At the r2SCAN level, orthorhombic Pd$_{2}$KF$_{5}$ [Pnma] shows a crystal binding energy relative to isolated atoms of 3.53 eV atom⁻¹ and a density of 4.74 g/cm³.